{"compound": "RbAlH4", "space_group": "I-4m2, tetragonal", "method": "MACE-MPA-0 (machine-learned potential)", "volume of the unit cell [Å³]": 206.1, "number of formula units Z": 2, "volume per atom [Å³]": 17.18}